First-principles data

tetragonal B₂CoFe₄Si (I4/mcm)
functional: DFT (r2SCAN)
ε2^inter(0.5 eV): 72
ε2^inter(0.75 eV): 49
ε2^inter(1 eV): 30
ε2^inter(1.25 eV): 21
ε2^inter(1.5 eV): 18
ε2^inter(2 eV): 18